Simulation summary

* YCo4Si (#187): PBE net magnetisation per formula unit 3.99 μB
* Sm7Hg6Si2 (#10): r2SCAN (remark: 4f moments left out; the magnetic order is undecided) net magnetisation per formula unit 0.55 μB
* Ca23PdHf4O32 (#65): r2SCAN net magnetisation per formula unit 0.00 μB
* CaBi6O4(PO4)4 (#2): HSE06 net magnetisation per formula unit 0.00 μB
* Rb2CrSnCl6 (I4/mmm): r2SCAN+U+rVV10 (remark: the magnetic order is undecided) net magnetisation per formula unit 4.0 μB
* Y2Sc2Sn2N (I4/mmm): r2SCAN net magnetisation per formula unit 0.97 μB
* L12 TaRh3 (#221): PBE net magnetisation per formula unit 0.00 μB
* 2H-CuAlO2: r2SCAN net magnetisation per formula unit 0.00 μB
* CuAsSe (#62): r2SCAN net magnetisation per formula unit 0.00 μB
* Rb2AuBr (#225): r2SCAN+rVV10 net magnetisation per formula unit 0.00 μB
* CoAuAgSn2 (#156): vdW-DF2 net magnetisation per formula unit 0.12 μB
* Mg2Y2MnS6 (#12): rSCAN (remark: another spin order may be lower) net magnetisation per formula unit 5.00 μB
* Al3PSe3 (#7): HSE06 net magnetisation per formula unit 0.00 μB
* LiZr2Tc (#123): r2SCAN net magnetisation per formula unit 0.7 μB
* RuAu5 (Cmmm): r2SCAN (remark: another spin order may be lower) net magnetisation per formula unit 2.03 μB
* Mn2Pd4InSb (R-3m): r2SCAN net magnetisation per formula unit 8.90 μB
* Ni3Ru2Pt4 (#12): r2SCAN net magnetisation per formula unit 4.69 μB
* CsTiBr4 (C2/c): r2SCAN+U+rVV10 net magnetisation per formula unit 1.00 μB
* CrMoB4 (#191): PBEsol (remark: other calculations of this phase find no net moment) net magnetisation per formula unit 1.21 μB
* CeAuGe (#186): r2SCAN (remark: the magnetic order is undecided) net magnetisation per formula unit 0.00 μB
* IrBi2 (P21/c): r2SCAN net magnetisation per formula unit 0.00 μB
* SrSiB2O6 (C2/c): PBE net magnetisation per formula unit 0.00 μB
* NiVF4 (#13): r2SCAN+U net magnetisation per formula unit 0.00 μB
* Tl2Pt5S6 (#14): r2SCAN net magnetisation per formula unit 0.00 μB
* K2TeI4 (#123): r2SCAN net magnetisation per formula unit 0.00 μB
* CoGeMo2Se6 (#1): r2SCAN+rVV10 net magnetisation per formula unit 0.00 μB
* Ca2TiMnO6 (#123): HSE03 (remark: not the ground state) net magnetisation per formula unit 3.0 μB
* FePt (#221): WC (remark: not the ground state) net magnetisation per formula unit 3.41 μB
* SbNi6AsO12 (F-43m): PBE+U (remark: another spin order may be lower) net magnetisation per formula unit 10.0 μB
* Co3IrAl2Ga2 (#47): LDA net magnetisation per formula unit 0.00 μB
* CsFe(CN)3 (#225): r2SCAN+rVV10 net magnetisation per formula unit 0.00 μB
* Co6Ir (#12): r2SCAN net magnetisation per formula unit 12.21 μB